Q: What does r2SCAN+rVV10 give for La$_4$PSe$_3$ [Cmmm, no. 65]?
A: The average atomic basin volume of lanthanum from Bader analysis is 23.2 Å^3, the average atomic basin volume of phosphorus from Bader analysis is 32.0 Å^3 and the average atomic basin volume of selenium from Bader analysis is 33.1 Å^3.

Q: What does r²SCAN give for BaCaMg2Si2 [P-3m1]?
A: The average atomic basin volume of barium from Bader analysis is 30.8 Å^3, the average atomic basin volume of calcium from Bader analysis is 14.5 Å^3, the average atomic basin volume of magnesium from Bader analysis is 8.4 Å^3 and the average atomic basin volume of silicon from Bader analysis is 47.2 Å^3.

Task: estimate the r2SCAN+rVV10 result for Ac$_2$CaInN [P4/mmm, no. 123].
Answer: average atomic basin volume of calcium from Bader analysis 15.6 Å^3, average atomic basin volume of actinium from Bader analysis 29.0 Å^3, average atomic basin volume of indium from Bader analysis 50.1 Å^3 and average atomic basin volume of nitrogen from Bader analysis 17.9 Å^3

Task: estimate the r²SCAN result for GaHfIrPd [I$\bar{4}$m2, no. 119].
Answer: average atomic basin volume of hafnium from Bader analysis 12.1 Å^3, average atomic basin volume of iridium from Bader analysis 20.9 Å^3, average atomic basin volume of palladium from Bader analysis 16.9 Å^3 and average atomic basin volume of gallium from Bader analysis 13.0 Å^3

Task: estimate the r²SCAN result for CoLaZn$_2$ [Cmcm, no. 63].
Answer: average atomic basin volume of lanthanum from Bader analysis 22.4 Å^3, average atomic basin volume of cobalt from Bader analysis 15.8 Å^3 and average atomic basin volume of zinc from Bader analysis 18.0 Å^3

Q: What does r2SCAN+rVV10 give for C$_5$H$_8$O$_3$S [P$\bar{1}$, no. 2]?
A: The average atomic basin volume of carbon from Bader analysis is 8.4 Å^3, the average atomic basin volume of hydrogen from Bader analysis is 6.0 Å^3, the average atomic basin volume of oxygen from Bader analysis is 18.2 Å^3 and the average atomic basin volume of sulfur from Bader analysis is 6.7 Å^3.

Task: estimate the r²SCAN result for CuGaY$_4$Zn$_2$ [R$\bar{3}$m, no. 166].
Answer: average atomic basin volume of yttrium from Bader analysis 17.2 Å^3, average atomic basin volume of copper from Bader analysis 26.5 Å^3, average atomic basin volume of zinc from Bader analysis 26.4 Å^3 and average atomic basin volume of gallium from Bader analysis 29.8 Å^3

Q: What does r2SCAN+rVV10 give for Cl$_8$HgPb$_3$Tl$_2$ [R3m, no. 160]?
A: The average atomic basin volume of thallium from Bader analysis is 36.5 Å^3, the average atomic basin volume of lead from Bader analysis is 24.5 Å^3, the average atomic basin volume of mercury from Bader analysis is 47.1 Å^3 and the average atomic basin volume of chlorine from Bader analysis is 34.9 Å^3.